Calculated properties

Formula; Symmetry; Functional; Result
ZrRuSi; P-62m; DFT-PBE; "cell volume 144.3 Å³; number of atoms in the cell 9"
In2Ga3AlSb4As2; Cm; DFT-PBEsol; "cell volume 682.8 Å³; number of atoms in the cell 24"
NbCo2; P6_3/mmc; PET-OMat-S (machine-learned potential); "cell volume 152.0 Å³; number of atoms in the cell 12; volume per atom 12.67 Å³"
AlGa3O6; Cm; MACE-MPA-0+D3(BJ) (machine-learned potential); "cell volume (20 atoms) 206.8 Å³; volume per atom 10.34 Å³"